Calculated properties

Q: What does mBEEF give for rhombohedral IrKSe₂ [R3m, rhombohedral]?
A: The unit-cell volume (hexagonal axes, Z = 3) is 275.6 Å³ and the volume per atom is 22.97 Å³.